First-principles data

r2SCAN+U gives Ho₂Fe₂O₇ (#227) a site-projected moment m(Fe), neglecting 4f moments of 3.61 μ_B.